DFT results

Formula	Space group	Functional	Computed minimum vertical band gap [eV]
2H-BaNiO3	P63/mmc	TASK	1.657